## NbCoSi in F-43m
HSE06 hybrid DFT results
calculated minimum vertical gap between the valence and conduction bands: 1.91 eV

## NaAgI2 in P3m1
HSE06 hybrid DFT results
calculated energy band gap: 3.08 eV

## CaHf2N3 in P-3m1
r2SCAN+rVV10 results
V/N: 12.4 Å3/atom

## Zr3Sn8O22 in P-1
r2SCAN meta-GGA results
V/N: 12.1 Å3/atom

## W2S3Te in Pmn21, sheet, 3 layers
r2SCAN+D3(BJ) results
cleavage energy E_cl: 0.56 J m-2

## Ce2N2BrCl in P4mm
r2SCAN meta-GGA results
calculated energy band gap: 1.54 eV

## HfNbN2 in P-6m2
r2SCAN meta-GGA results
lowest q = 0 optical phonon frequency ν_opt (minus sign if imaginary): 134.3 1/cm
ρ_ab (phonon-limited, 300 K): 48.72 micro-ohm cm
c-axis resistivity due to electron-phonon scattering at 300 K: 22.19 micro-ohm cm
electron-phonon coupling constant λ: 0.592
electron MFP at 300 K: 4.402 nm

## LaPt3B in Pm-3m
DFT (PBE) results
heat of formation: -0.68 eV atom⁻¹